Calculated properties

Formula & Space group & Theory & Result \\
\hline
CuFeO(OH)2F & P21/m & r2SCAN+U+rVV10 & cell volume V (Z = 2) 149.4 Å³; volume per atom 9.340 Å³ \\
N2O5Zr4 & Amm2 & r²SCAN & cell volume V (22 atoms) 313.7 Å³ \\
AsTe & Fm-3m & GGA-PBE & cell volume V 207.8 Å³; number of formula units Z 4 \\
RuNiPt4 & Amm2 & r²SCAN & cell volume V (12 atoms) 174.7 Å³ \\
GeO8Si3 & Pmm2 & rigid-ion Morse (force field) & cell volume V (24 atoms) 206.9 Å³; volume per atom 8.621 Å³ \\
Mo5Ta3Ti & Cm & EAM (force field) & cell volume V 297.0 Å³; number of atoms in the cell 18; volume per atom 16.50 Å³ \\
Pb3S2Se2Sn & R-3m & DFT-LDA & cell volume V (hexagonal axes, Z = 3) 608.0 Å³ \\
La2O6SnTi & R-3 & r²SCAN & cell volume V (hexagonal axes, 30 atoms) 433.2 Å³ \\
N2P2Sn3 & P21/m & PET-OMat-S (machine-learned potential) & cell volume V 312.1 Å³; number of formula units Z 2; volume per atom 22.29 Å³ \\
BaSe6SnY2 & P21/m & r²SCAN & cell volume V 562.0 Å³; number of atoms in the cell 20 \\
CGe2Si4Sn & Pm & HSE & cell volume V (Z = 1) 155.2 Å³ \\
YAgSi & P-62m & GGA-PBEsol & cell volume V 173.6 Å³; number of atoms in the cell 9 \\
AgCu3V6 & Amm2 & GGA-PBEsol & cell volume V (20 atoms) 257.5 Å³ \\
Cu8Ti3 & C2/m & GGA-PBEsol & cell volume V (22 atoms) 277.4 Å³ \\
MgGeN2 & R3m & HSE & cell volume V (hexagonal axes, 12 atoms) 142.2 Å³ \\
Ba4Sr3Mg2 & C2/m & r²SCAN & cell volume V (Z = 2) 927.9 Å³; volume per atom 51.55 Å³ \\